Computed values

Be₂SnSiAs₄ (I4̄), missing Be atom, Wyckoff position 2c at (0, 0.5, 0.25), growth conditions giving the defect its lowest formation energy
functional: r2SCAN with HSE06 band edges
remark: further charges may be stable
formation energy with the Fermi level at midgap: 1.46 eV

NbPd₄Pt₄ (I4/mmm)
functional: r2SCAN meta-GGA
interband ε2 at 0.5 eV: 80
interband ε2 at 0.75 eV: 55
interband ε2 at 1 eV: 44
interband ε2 at 1.25 eV: 43
interband ε2 at 1.5 eV: 43
interband ε2 at 2 eV: 33